| crystal | symmetry | theory | result |
|---|---|---|---|
| Ga₃ZnIr₄La₂ | P4̄m2 | r2SCAN | number of 3d electrons per zinc atom in filled states 9.9; occupied Zn 3d band centre relative to EF -7.25 eV; number of 4s electrons per gallium atom in filled states 1.2; occupied Ga 4s band centre relative to EF -7.13 eV; number of 4p electrons per gallium atom in filled states 2.2; occupied Ga 4p band centre relative to EF -3.36 eV |
| Y₈P₃Se₄S | R3̄m | r2SCAN | number of 4d electrons per yttrium atom in filled states 2.1; number of 3p electrons per phosphorus atom in filled states 3.9; occupied P 3p band centre relative to EF -3.53 eV; number of 4p electrons per selenium atom in filled states 4.7; occupied Se 4p band centre relative to EF -4.76 eV; number of 3p electrons per sulfur atom in filled states 4.7 |
| Ta₂FeSr₃O₉ | C2/m | r²SCAN+U | number of 3d electrons per iron atom in filled states 6.1; Fe 3d-band center vs. VBM (occupied states) -3.59 eV; number of 5d electrons per tantalum atom in filled states 2.4; Ta 5d-band center vs. VBM (occupied states) -5.96 eV; number of 2p electrons per oxygen atom in filled states 5.1; O 2p-band center vs. VBM (occupied states) -4.48 eV |
| Rh₃LaGe₂ | Imma | r2SCAN | number of 5d electrons per lanthanum atom in filled states 2.0; occupied La 5d band centre relative to EF -2.90 eV; number of 4f electrons per lanthanum atom in filled states 0.2; occupied La 4f band centre relative to EF -2.14 eV; number of 4d electrons per rhodium atom in filled states 8.4; occupied Rh 4d band centre relative to EF -2.79 eV |